DFT results

Sr2Pd6GeSb (C2/m) by DFT-r2SCAN → formation energy -0.65 eV per atom
sodium lutetium sulfide (R-3m, #166) by r2SCANh → formation energy -2.14 eV per atom
MgMn10N8 (C2/m) by DFT-r2SCAN → formation energy -0.57 eV per atom
NiGdSb₂ (P4/nmm, #129) by DFT-r2SCAN → formation energy -0.75 eV per atom
Sn₂GePb₅ (R3m, #160) by PET-OMat-S (machine-learned potential) → formation energy 0.24 eV per atom
CoAlLi₂O₄ (P2/m, #10) by DFT-PBEsol → formation energy -2.17 eV per atom
ZnNiErSi₂ (I-4m2, #119) by DFT-r2SCAN → formation energy -0.67 eV per atom
TiBaNa₂Se₄ (I-42m, #121) by r2SCAN+rVV10 → formation energy -1.57 eV per atom
Ti₅TaC₄Si₂ (P3m1, #156) by DFT-r2SCAN → formation energy -0.93 eV per atom
U₂PaNa₃S₆ (C2/m, #12) by DFT-r2SCAN → formation energy -1.75 eV per atom
mercury(II) selenide (P4₂/mnm, #136) by DFT-r2SCAN (remark: doubtful) → formation energy -0.20 eV per atom [experiment: HgSe (α, F-43m): formation enthalpy -60 kJ/mol (298.15 K, third-law evaluation, gas flow vapour pressure)]
K2SrZn2Se3S (P1), P1 order with 41% unlike pairs by DFT-r2SCAN → formation energy -1.39 eV per atom
GaGeTe (R-3m) by r2SCAN+D4 → formation energy -0.28 eV per atom
CrRaS₂ (P4/nmm, #129) by r2SCAN+rVV10 → formation energy -1.62 eV per atom
Bi₂InNaCs₂ (Ibam, #72) by DFT-r2SCAN → formation energy -0.57 eV per atom
Pd₃ZrHf₂ (P4/mmm, #123) by DFT-r2SCAN → formation energy -0.61 eV per atom
Sn₃AgBa (I4mm, #107) by PET-OMat-S (machine-learned potential) → formation energy -0.42 eV per atom
In₂PdAgAu₂ (P-4m2, #115) by r2SCAN+rVV10 → formation energy -0.14 eV per atom
Gd8CrTe13Cl (Cmc21) by r2SCAN+rVV10 → formation energy -1.59 eV per atom
ordered Mg₀.₅Hg₀.₅Se (C2/m, #12) by PET-MAD-S 1.6 (machine-learned potential) → formation energy -0.80 eV per atom
Al₂AuLiS₄ (I-4, #82) by vdW-DF-cx → formation energy -1.10 eV per atom
TlCuAgInCl6 (R3) by DFT-r2SCAN → formation energy -1.03 eV per atom
Zn₃HgSeTeS₂ (Pmm2, #25) by DFT-r2SCAN → formation energy -0.66 eV per atom
TlCs₂Cl₅ (I4mm, #107) by DFT-HSE06 → formation energy -1.47 eV per atom